Crystal  Space group  Theory  Remark  ΔE_mix vs. Fm-3m Li2S and Fm-3m K2S [meV atom⁻¹]
K7LiS4  P-43m  GGA-PBEsol  doubtful: the cell and its end members may not have kept one structure  71.18